First-principles data

| Formula | Symmetry | Case | Method | Remark | Substitution energy [eV] |
|---|---|---|---|---|---|
| L12-ordered Pt3Co | - | Cd at the Pt position, 1 of 24 replaced | MACE-MPA-0 (machine-learned potential) | - | 0.12 |
| AgRbC2 | #123 | As at the C position, 1 of 16 replaced | LDA | doubtful: it includes the strain energy of another functional's geometry | 1.74 |
| WN2 | #227 | Nb at the W position, 1 of 8 replaced | r²SCAN | doubtful | 0.36 |
| GaNi2O4 | #141 | Ge at the Ga position, 1 of 4 replaced | r²SCAN+rVV10 | - | 0.01 |